Task: estimate the LDA result for Tl2ZrBr6 (space group R-3).
Answer: unit cell volume (hexagonal axes, 27 atoms) 796.7 Å³